Crystal	Symmetry	Case	Theory	Optical-to-electrical conversion efficiency under 405 nm laser irradiation [%]	Voc under 405 nm laser irradiation [V]	Jsc/Pin (405 nm laser) [mA/W]	PV cell fill factor under monochromatic laser light at 405 nm [%]
2H-MoS2	P6_3/mmc, #194	light: 405, lifetime: 1, gap: G0W0, bands: semilocal	a photovoltaic cell's simulation (drift-diffusion, with G0W0's gap and AMSET on r2SCAN's bands)	25.9	0.96	327	83